{"compound": "HfW2(100) [Fd-3m]/ZnGa2S4(100) [I-4] interface", "method": "r2SCAN+rVV10", "remark": "this method failed a lab check: work of separation", "ideal work of separation [J/m²]": 3.34}
{"compound": "MoSe2(0001) [P63/mmc]/La2GeI2(0001) [R-3m] interface", "method": "r2SCAN+rVV10", "ideal work of separation [J/m²]": 0.22, "minimum atom–atom distance between film and substrate [Å]": 3.76, "interfacial dipole [eV]": 0.06}
{"compound": "SrS(100) [Fm-3m]/PbS(100) [Fm-3m] interface", "method": "r2SCAN+rVV10", "ideal work of separation [J/m²]": 0.929, "minimum atom–atom distance between film and substrate [Å]": 2.98}
{"compound": "WSi2(110) [I4/mmm]/Cr3C(010) [Pnma] interface", "method": "r2SCAN+rVV10", "ideal work of separation [J/m²]": 5.54, "minimum atom–atom distance between film and substrate [Å]": 2.30, "work function of WSi2 minus that of Cr3C [eV]": -0.44}
{"compound": "Fm-3m NaI(110) on I4/mmm Th2N2Te(103)", "method": "r2SCAN+rVV10", "ideal work of separation [J/m²]": 0.448, "minimum atom–atom distance between film and substrate [Å]": 2.35, "interfacial dipole [eV]": 0.0574}
{"compound": "Cd(0001) on C(111) (diamond structure)", "method": "r2SCAN+rVV10", "remark": "this method failed its lab check", "ideal work of separation [J/m²]": 0.54, "min(W_sep, 2γ_metal) [J/m²]": 0.54, "contact angle θ [degrees]": 81}
{"compound": "Pt(111) [Fm-3m]/Sr4P2O(101) [I4/mmm] interface", "method": "r2SCAN+rVV10", "remark": "this method failed a lab check: work of separation", "ideal work of separation [J/m²]": 2.29}
{"compound": "Tb(10-11) [P63/mmc]/Zr3Te(101) [I-4] interface", "method": "r2SCAN+rVV10", "ideal work of separation [J/m²]": 2.31, "minimum atom–atom distance between film and substrate [Å]": 2.95, "work function of Tb minus that of Zr3Te [eV]": -0.302}